Compound  Symmetry  System  Method  Remark  Surface formation energy [J m⁻²]
(100) HgS$_{4}$SeZn$_{4}$ surface  Imm2  7.8 Å thick  MS0  doubtful: it includes the strain energy of another functional's geometry  0.4
(10$\bar{1}$1) NbSi$_{3}$Th surface  P6$_{3}$/mmc  -  r²SCAN  -  1.7
(01$\bar{1}$8) B$_{4}$TaZr surface  R$\bar{3}$m  -  r²SCAN  -  3.1
thiospinel CoRh2S4  Fd-3m  (100) surface  r2SCAN+rVV10  may be polar  1.2
Nd2Te3  Pnma  (001) surface, ending in half a plane of Nd over Te  r2SCAN+rVV10  -  0.7
(21$\bar{3}$0) K$_{2}$NiP surface  P$\bar{6}$m2  treated as non-magnetic  r²SCAN  -  0.4
ScAlTeO6  P-31c  (10-13) surface  r²SCAN  may be polar  1.6
(110) CeIn$_{4}$Pd surface  Cmcm  -  r²SCAN  -  0.9